Simulation summary

Crystal, Space group, Case, Functional, Mean IS (vs. metallic Ir) [mm/s]
La3Ir2Si2, Cmcm, 193Ir Mössbauer spectrum, DFT (r2SCAN), 1.14
Ta2FeIr9, P4/mmm, 193Ir Mössbauer spectrum, DFT (r2SCAN), 0.44
NiIr4, R-3m, 193Ir Mössbauer spectrum, DFT (r2SCAN), 0.22
CoRhIr6, P4/mmm, 193Ir Mössbauer spectrum, DFT (r2SCAN), 0.32
tetragonal ZrTi4Ir5, "P4/mmm, no. 123", iridium-193 Mössbauer spectra, DFT (r2SCAN), 1.26
rhombohedral Mg2Ir3Ga2, "R-3m, no. 166", iridium-193 Mössbauer spectra, DFT (r2SCAN), -0.31
orthorhombic NbIr6Al5, "Immm, no. 71", iridium-193 Mössbauer spectra, DFT (r2SCAN), -0.05
orthorhombic Mo2CrIr5, "Amm2, no. 38", iridium-193 Mössbauer spectra, DFT (r2SCAN), 0.75